DFT results

When monoclinic MgSeS (space group Cm, no. 8) is calculated with MS0, the E_mix (ref. MgSe2 and MgS2, both R-3m) is 21.63 meV/atom.